| crystal | space group | functional | result | experiment |
|---|---|---|---|---|
| AgPd₄Sr | No. 216 | r2SCAN | energy above the ground-state hull 43 meV per atom; crystal binding energy relative to isolated atoms 3.85 eV per atom; DOS at the Fermi level 0.60 per eV per atom; bare Sommerfeld coefficient 8.52 mJ/(mol K²); theoretical density 9.32 g/cm^3 | - |
| Ta₅Te₈ | No. 12 | r²SCAN+rVV10 | energy above the ground-state hull 52 meV per atom; crystal binding energy relative to isolated atoms 5.12 eV per atom; DOS at the Fermi level 0.38 per eV per atom; bare Sommerfeld coefficient 11.6 mJ/(mol K²); theoretical density 9.62 g/cm^3; formation energy with SOC -0.363 eV per atom | - |
| TaVCoPt | Pmmm | r2SCAN | energy above the ground-state hull 67 meV per atom; crystal binding energy relative to isolated atoms 6.13 eV per atom; DOS at the Fermi level 0.54 per eV per atom; bare Sommerfeld coefficient 5.12 mJ/(mol K²); theoretical density 14.22 g/cm^3; formation energy with SOC -0.382 eV per atom | - |
| Ga₃FeLa₃Ge₂ | No. 189 | r2SCAN | energy above the ground-state hull 141 meV per atom; crystal binding energy relative to isolated atoms 4.27 eV per atom; DOS at the Fermi level 0.24 per eV per atom; bare Sommerfeld coefficient 5.04 mJ/(mol K²); theoretical density 6.80 g/cm^3 | - |
| CrAl₂S₄ | No. 74 | r2SCAN | energy above the ground-state hull 33 meV per atom; crystal binding energy relative to isolated atoms 4.33 eV per atom; DOS at the Fermi level 0.07 per eV per atom; bare Sommerfeld coefficient 1.12 mJ/(mol K²); theoretical density 3.05 g/cm^3 | CrAl2S4 (spinel, Fd-3m): density = 3.18 g/cm³ (X-ray density) |
| Ca2Pt2InGa3 | Cm | r2SCAN | energy above the ground-state hull 11 meV per atom; crystal binding energy relative to isolated atoms 4.14 eV per atom; DOS at the Fermi level 0.40 per eV per atom; bare Sommerfeld coefficient 7.44 mJ/(mol K²); theoretical density 8.26 g/cm^3; formation energy with SOC -0.824 eV per atom | - |
| elemental manganese (Mn) | No. 229 | r2SCAN | energy above the ground-state hull 0.0 meV per atom; crystal binding energy relative to isolated atoms 3.23 eV per atom; DOS at the Fermi level 0.71 per eV per atom; bare Sommerfeld coefficient 1.66 mJ/(mol K²); theoretical density 6.11 g/cm^3 | density = 6.28 g/cm³ (δ); Mn (I-43m): cohesive energy = 282 kJ/mol, or 2.92 eV per atom, Sommerfeld coefficient = 14 mJ/(mol K²) (low-temperature calorimetry) |
| Zn₅Ni₆Ti | No. 10 | r2SCAN | energy above the ground-state hull 10 meV per atom; crystal binding energy relative to isolated atoms 3.63 eV per atom; DOS at the Fermi level 0.37 per eV per atom; bare Sommerfeld coefficient 10.6 mJ/(mol K²); theoretical density 8.52 g/cm^3 | - |
| AgRh₂Gd₃ | No. 123 | r2SCAN | energy above the ground-state hull 0.0 meV per atom; crystal binding energy relative to isolated atoms 4.91 eV per atom; DOS at the Fermi level 0.60 per eV per atom; bare Sommerfeld coefficient 8.52 mJ/(mol K²); theoretical density 9.98 g/cm^3 | - |
| RhZn2Ga | P63/mmc | r2SCAN | energy above the ground-state hull 55 meV per atom; crystal binding energy relative to isolated atoms 3.18 eV per atom; DOS at the Fermi level 0.44 per eV per atom; bare Sommerfeld coefficient 4.16 mJ/(mol K²); theoretical density 8.34 g/cm^3 | - |
| ThLaBa₂O₆ | No. 14 | r2SCAN | energy above the ground-state hull 86 meV per atom; crystal binding energy relative to isolated atoms 6.35 eV per atom; DOS at the Fermi level 0.44 per eV per atom; bare Sommerfeld coefficient 10.3 mJ/(mol K²); theoretical density 6.67 g/cm^3; formation energy with SOC -3.265 eV per atom | - |
| Al₅Au₇Y | No. 44 | r2SCAN | energy above the ground-state hull 40 meV per atom; crystal binding energy relative to isolated atoms 4.06 eV per atom; DOS at the Fermi level 0.23 per eV per atom; bare Sommerfeld coefficient 7.2 mJ/(mol K²); theoretical density 11.73 g/cm^3; formation energy with SOC -0.536 eV per atom | - |
| ZrV2Ni4As4 | Pm | r2SCAN | energy above the ground-state hull 20 meV per atom; crystal binding energy relative to isolated atoms 4.70 eV per atom; DOS at the Fermi level 0.37 per eV per atom; bare Sommerfeld coefficient 9.6 mJ/(mol K²); theoretical density 7.46 g/cm^3 | - |
| Ga₁₆Ir₇Zr₆ | No. 225 | r2SCAN | energy above the ground-state hull 54 meV per atom; crystal binding energy relative to isolated atoms 5.14 eV per atom; DOS at the Fermi level 0.49 per eV per atom; bare Sommerfeld coefficient 33.6 mJ/(mol K²); theoretical density 10.64 g/cm^3; formation energy with SOC -0.667 eV per atom | - |
| Sn₄Ru₄Sr₃ | No. 217 | r2SCAN | energy above the ground-state hull 83 meV per atom; crystal binding energy relative to isolated atoms 4.34 eV per atom; DOS at the Fermi level 0.67 per eV per atom; bare Sommerfeld coefficient 17.5 mJ/(mol K²); theoretical density 7.09 g/cm^3; formation energy with SOC -0.376 eV per atom | - |
| ordered Hf₂CTe₀.₅S₀.₅ | No. 187 | r2SCAN | energy above the ground-state hull 26 meV per atom; crystal binding energy relative to isolated atoms 6.94 eV per atom; DOS at the Fermi level 0.17 per eV per atom; bare Sommerfeld coefficient 1.56 mJ/(mol K²); theoretical density 11.51 g/cm^3; formation energy with SOC -1.197 eV per atom | - |
| NbNiSb | Pnma | r2SCAN | energy above the ground-state hull 90 meV per atom; crystal binding energy relative to isolated atoms 4.81 eV per atom; DOS at the Fermi level 0.12 per eV per atom; bare Sommerfeld coefficient 0.84 mJ/(mol K²); theoretical density 9.15 g/cm^3; formation energy with SOC -0.268 eV per atom | - |
| ordered Hf₀.₅Zr₀.₅Si | No. 26 | r2SCAN | energy above the ground-state hull 2 meV per atom; crystal binding energy relative to isolated atoms 6.26 eV per atom; DOS at the Fermi level 0.21 per eV per atom; bare Sommerfeld coefficient 0.96 mJ/(mol K²); theoretical density 7.82 g/cm^3; formation energy with SOC -0.918 eV per atom | - |
| Ga₄AgPt₃Y₂ | No. 115 | r2SCAN | energy above the ground-state hull 45 meV per atom; crystal binding energy relative to isolated atoms 4.84 eV per atom; DOS at the Fermi level 0.48 per eV per atom; bare Sommerfeld coefficient 11.4 mJ/(mol K²); theoretical density 10.23 g/cm^3; formation energy with SOC -0.881 eV per atom | - |
| AgPd₃B | No. 221 | r2SCAN | energy above the ground-state hull 40 meV per atom; crystal binding energy relative to isolated atoms 4.45 eV per atom; DOS at the Fermi level 0.09 per eV per atom; bare Sommerfeld coefficient 1.05 mJ/(mol K²); theoretical density 10.12 g/cm^3 | - |
| SnCuTi₄N₂ | No. 187 | r2SCAN | energy above the ground-state hull 96 meV per atom; crystal binding energy relative to isolated atoms 5.50 eV per atom; DOS at the Fermi level 0.35 per eV per atom; bare Sommerfeld coefficient 6.72 mJ/(mol K²); theoretical density 6.28 g/cm^3; formation energy with SOC -1.069 eV per atom | - |
| Sn₄In | No. 65 | r2SCAN | energy above the ground-state hull 108 meV per atom; crystal binding energy relative to isolated atoms 2.98 eV per atom; DOS at the Fermi level 0.48 per eV per atom; bare Sommerfeld coefficient 5.60 mJ/(mol K²); theoretical density 7.15 g/cm^3; formation energy with SOC 0.109 eV per atom | - |
| MnWB₂ | No. 38 | r2SCAN | energy above the ground-state hull 0.0 meV per atom; crystal binding energy relative to isolated atoms 6.33 eV per atom; DOS at the Fermi level 0.20 per eV per atom; bare Sommerfeld coefficient 1.92 mJ/(mol K²); theoretical density 11.3 g/cm^3; formation energy with SOC -0.425 eV per atom | - |
| ZnNi₃Ta₂ | No. 194 | r2SCAN | energy above the ground-state hull 68 meV per atom; crystal binding energy relative to isolated atoms 5.44 eV per atom; DOS at the Fermi level 0.77 per eV per atom; bare Sommerfeld coefficient 10.92 mJ/(mol K²); theoretical density 12.77 g/cm^3; formation energy with SOC -0.216 eV per atom | - |
| Zn₄Ag₈Sc | No. 139 | r2SCAN | energy above the ground-state hull 34 meV per atom; crystal binding energy relative to isolated atoms 2.61 eV per atom; DOS at the Fermi level 0.40 per eV per atom; bare Sommerfeld coefficient 12.3 mJ/(mol K²); theoretical density 8.87 g/cm^3 | - |
| ZnRhCoMn | No. 216 | r2SCAN | energy above the ground-state hull 91 meV per atom; crystal binding energy relative to isolated atoms 3.96 eV per atom; DOS at the Fermi level 0.37 per eV per atom; bare Sommerfeld coefficient 3.52 mJ/(mol K²); theoretical density 9.06 g/cm^3 | - |
| Hf3NiBe2Al3 | P-62m | r2SCAN | energy above the ground-state hull 0.0 meV per atom; crystal binding energy relative to isolated atoms 5.22 eV per atom; DOS at the Fermi level 0.30 per eV per atom; bare Sommerfeld coefficient 6.48 mJ/(mol K²); theoretical density 8.47 g/cm^3; formation energy with SOC -0.545 eV per atom | - |
| AlCu₅ | No. 189 | r2SCAN | energy above the ground-state hull 0.0 meV per atom; crystal binding energy relative to isolated atoms 3.98 eV per atom; DOS at the Fermi level 0.27 per eV per atom; bare Sommerfeld coefficient 3.78 mJ/(mol K²); theoretical density 8.05 g/cm^3 | - |
| Ga₃MgBa₂ | No. 44 | r2SCAN | energy above the ground-state hull 62 meV per atom; crystal binding energy relative to isolated atoms 2.80 eV per atom; DOS at the Fermi level 0.38 per eV per atom; bare Sommerfeld coefficient 5.28 mJ/(mol K²); theoretical density 4.64 g/cm^3 | - |
| Al₃Cu₂MnTi₃ | No. 189 | r2SCAN | energy above the ground-state hull 122 meV per atom; crystal binding energy relative to isolated atoms 4.25 eV per atom; DOS at the Fermi level 0.64 per eV per atom; bare Sommerfeld coefficient 13.68 mJ/(mol K²); theoretical density 5.17 g/cm^3 | - |
| MgSrBa₂ | No. 99 | r2SCAN | energy above the ground-state hull 32 meV per atom; crystal binding energy relative to isolated atoms 1.92 eV per atom; DOS at the Fermi level 0.89 per eV per atom; bare Sommerfeld coefficient 8.40 mJ/(mol K²); theoretical density 3.06 g/cm^3 | - |
| Ca2Pd6P | C2/m | r2SCAN | energy above the ground-state hull 82 meV per atom; crystal binding energy relative to isolated atoms 4.29 eV per atom; DOS at the Fermi level 0.35 per eV per atom; bare Sommerfeld coefficient 7.56 mJ/(mol K²); theoretical density 7.96 g/cm^3 | - |